Computed values

Calculations on hexagonal NaRh6Sb4 (P-6m2) with r²SCAN+rVV10, with independent particles yield an extinction coefficient κ of the film at a wavelength of 193 nm of 1.56 and a film refractive index at 193 nm of 1.64.
Calculations on LaCu2Sb2 (Cmcm) with r²SCAN, with independent particles yield an extinction coefficient κ of the film at a wavelength of 193 nm of 2.11, a film refractive index at 193 nm of 1.33 and a layer thickness d (OD = 3, λ = 193 nm) of 52 nm.